Calculated properties

According to M06-SX, Mg2V2O7 (P-1) (-1.5% biaxial strain in the (001) plane) has a calculated band gap of 5.33 eV. At the HSE06 level, Ag₄Cl₂CuN (Immm, No. 71) shows a calculated band gap of 1.08 eV. At the HSE06 level, chalcopyrite CuAlSe2 (I-42d) shows a calculated band gap of 2.28 eV. As measured, CuAlSe2 (I-42d) has a band gap of 2.7 eV. At the HSE06 level, SrScSiBO6 (P21/c) shows a calculated band gap of 6.38 eV. At the rev-vdW-DF2 level, Cd₂Hg₃S₅ (R3m, No. 160) shows a calculated band gap of 0.00 eV. At the r2SCAN level, a (101) slab of Al₅Co₄Ru (about 11 Å thick ({510} on the underlying cubic axes), with Cu for the outermost Al) (remark: doubtful) shows a calculated band gap of 0.00 eV. According to PBEsol, Ag₂Cs₂MgSe₄Zn (C222, No. 21) has a calculated band gap of 1.90 eV. According to HSE06, GeO₂ (P2/m, No. 10) has a calculated band gap of 4.06 eV. In the lab, GeO2 (amorphous) shows an optical gap of 5.6 eV (absorption edge, fused glass). At the HSE06 level, GaIn₃O₆ (R-3, No. 148) shows a calculated band gap of 3.03 eV. According to HSE06 with spin-orbit coupling, SeSn₄Te₃ (P2/c, No. 13) has a calculated band gap of 0.14 eV. According to HSE06, AcCs₃Np₂O₉ (P-3m1, No. 164) has a calculated band gap of 3.46 eV. According to HSE06, K₃O₈P₂V (P-3m1, No. 164) has a calculated band gap of 3.05 eV. At the LDA level, Ta2RhRu (P4/mmm) (on the lattice of Ta2RhCo) shows a calculated band gap of 0.00 eV. At the HSE06 level, Ge₄Sn₃ (R-3m, No. 166) shows a calculated band gap of 0.00 eV. At the HISS level, AgC₂Li (P-6m2, No. 187) shows a calculated band gap of 2.59 eV. At the HSE06 level, FInMoO₄ (C2/m, No. 12) shows a calculated band gap of 5.47 eV. According to r2SCAN, MnTiW₂ (P4/nmm, No. 129) has a calculated band gap of 0.00 eV. At the HSE06 level, AlGdNi(10-10) surface (P-62m, No. 189) (11.8 Å film) shows a calculated band gap of 0.00 eV. According to PBEsol+DMFT, Cu₃PtRh₃ (R3m, No. 160) (on the lattice of Co3PtCu3) has a calculated band gap of 0.00 eV. According to vdW-DF2, As₄CdGe₂Mg (I-4, No. 82) (at 2 GPa) has a calculated band gap of 0.00 eV. At the GW (G0W0@r²SCAN) level, AgBa₂FO₂ (R-3m, No. 166) shows a calculated band gap of 4.22 eV. At the r2SCAN level, V3MnB8 (P6/mmm) shows a calculated band gap of 0.00 eV. According to HSE06, LaN₆Y₅ (C2/m, No. 12) has a calculated band gap of 1.10 eV. According to r2SCAN, CrB-type BTa (+3% shear strain between [100] and [010]) has a calculated band gap of 0.00 eV. As measured, unstrained BTa (Cmcm) has a band gap of 0 eV (a metal, no gap).